Computed values

Formula & Symmetry & Functional & Remark & Result \\
\hline
Ga$_{16}$Cu$_2$Ni$_4$Co$_{26}$Fe$_{14}$TiGe & Pm & r2SCAN & the magnetic order is undecided & total magnetic moment 75.29 μB/formula unit \\
NaZr27Bi18N18 & P3m1 & r2SCAN & - & net moment 0.00 μB/formula unit \\